Simulation summary

Nb2CrB6 (space group P6/mmm); MACE-MPA-0 (machine-learned potential) (remark: without LO-TO splitting); highest-frequency Γ mode without LO–TO splitting 947 cm^-1
monoclinic FeCoRbCl₆ (space group No. 5); DFT-HSE06; highest Fe on-site moment magnitude within atom-centered spheres 4.12 μ_B; highest Co on-site moment magnitude within atom-centered spheres 2.69 μ_B; highest Cl on-site moment magnitude within atom-centered spheres 0.14 μ_B
rhombohedral KCsBrI (space group No. 160); DFT-PBEsol; lowest optical-branch frequency at the BZ center (negative for an imaginary mode) 53.25 cm^-1; average high-frequency dielectric constant 2.815; zero-frequency electronic refractive index (directional average) 1.678; extraordinary minus ordinary refractive index 0.006
RuPtO4 (space group Cmmm); WC (remark: doubtful: it includes the strain energy of another functional's geometry); heat of formation -0.82 eV atom⁻¹
triclinic NbAsF₁₀ (space group No. 2); r2SCAN+rVV10 shifted to the HSE06 gap; photon energy at which the direct absorption coefficient reaches 1 μm⁻¹ 7.15 eV; calculated offset of the absorption onset above the band gap 0.13 eV; photon energy at which the direct absorption coefficient reaches 10 μm⁻¹ 7.89 eV; direct optical absorption coefficient α at λ = 589 nm 0.00 per μm; maximum theoretical PV efficiency for a 0.5-micrometer-thick absorber (direct absorption only) 0.0 %
monoclinic IrBaO₄ (space group No. 15); DFT-PBEsol; net spin moment 0.17 μ_B/atom
monoclinic PdFe₂TlCl₈ (space group No. 12); r2SCAN+U+rVV10; energy above hull (E_hull) 104 meV per atom; ρ_calc 3.72 g/cm3; DFT+SOC formation energy -0.907 eV atom⁻¹
monoclinic Pt₂Pd₃Sb₂ (space group No. 12); DFT-r2SCAN; Im ε_inter at ħω = 3 eV 11; Im ε_inter at ħω = 5 eV 7.6
Ba(H2PO2)2 (space group Ccce); r2SCAN and r2SCAN+rVV10; optical permittivity ε_opt 2.68; ionic contribution to the dielectric constant 2.48; refractive index 1.64; optical birefringence 0.023; reflectivity below the band gap 0.058; electronic polarizability αe 12.4 Å³ per formula unit
TiTaW3Hg (space group P4/nmm); DFT-r2SCAN; net spin moment 0.00 μ_B/atom
triclinic C₁₆H₁₂Ag₂N₈ (space group No. 2), conduction-band electrons; r2SCAN + SOC (remark: The electrons are so heavy that they may hop rather than move in bands, which the calculation assumes); S at carrier concentration 1e+18 cm⁻³ and T = 900 K -714 μV/K; S at carrier concentration 1e+19 cm⁻³ and T = 900 K -516 μV/K; S at carrier concentration 1e+20 cm⁻³ and T = 900 K -316 μV/K; S at carrier concentration 1e+21 cm⁻³ and T = 900 K -101 μV/K
tetragonal Si₇C (space group No. 115), -1.6% biaxial strain parallel to (110); GFN1-xTB (tight binding); N(E) within ~0.2 eV of EF 0.036 states/eV per atom; E(ε) − E(0) 4.676 meV per atom; average in-plane normal stress (+ tensile, − compressive) -2.513 GPa
tetragonal ZnBeGe₂As₄ (space group No. 121); r2SCAN with HSE06 band edges; p-type pinning level above the valence band edge -0.31 eV; n-type pinning energy below the conduction band minimum -0.56 eV
trigonal zinc monosulfide (ZnS) (space group No. 156), zinc vacancy defect, Wyckoff 1b, x = 1/3, y = 2/3, z = 0.13, at the chemical potential limit most favourable to the defect; r2SCAN with HSE06 band edges; formation energy in the +2 charge state with the Fermi level at the valence band maximum 1.88 eV; formation energy in the +1 charge state with the Fermi level at the valence band maximum 2.98 eV; formation energy in the -1 charge state with the Fermi level at the valence band maximum 3.16 eV; formation energy in the -2 charge state with the Fermi level at the valence band maximum 4.48 eV
AgHg(BF4)F2 (space group P1); r2SCAN + SOC; SOC-corrected r2SCAN band gap 2.25 eV
monoclinic Ga₃PdZr₃ (space group No. 12); DFT-r2SCAN; absorption cross section per unit volume of a small sphere in water from 400 to 700 nm 17 μm²/μm³; absorption cross section per unit volume of a small sphere in water from 700 to 1350 nm 6.2 μm²/μm³